Rh$_{2}$In (Pnma, No. 62)
functional: r²SCAN
bulk modulus: 192 GPa

LiNbCoAl (F$\bar{4}$3m, No. 216)
functional: sX-LDA
calculated band gap: 0.50 eV